DFT results

compound, symmetry, method, shear modulus [GPa], elastic modulus [GPa], negative ratio of transverse to axial strain, mass per unit volume [g/cm³], B [GPa], universal anisotropy index (5G_V/GR + KV/KR − 6)
Al₄GeS₄, Pa-3, DFT (r2SCAN), 33.4, 79.4, 0.19, 2.68, 42.5, 0.13